1. Mo<sub>2</sub>RuNi (P4/mmm, #123): r²SCAN lowest optical phonon frequency at Γ (imaginary shown as negative) 139.8 cm⁻¹, orientation-averaged linear thermal expansion coefficient α<sub>L</sub>(300 K) 7.180 ppm/K, Grüneisen parameter at 300 K 2.096, isobaric heat capacity at 300 K 96.48 J/(mol K), absolute entropy at 298.15 K 121.08 J/(mol K)
2. WRu<sub>2</sub>Si (P4/mmm, #123): PET-OMAD-S (machine-learned potential) lowest optical phonon frequency at Γ (imaginary shown as negative) 137.3 cm⁻¹, orientation-averaged linear thermal expansion coefficient α<sub>L</sub>(300 K) 6.795 ppm/K, Grüneisen parameter at 300 K 2.080, isobaric heat capacity at 300 K 92.08 J/(mol K), absolute entropy at 298.15 K 115.68 J/(mol K)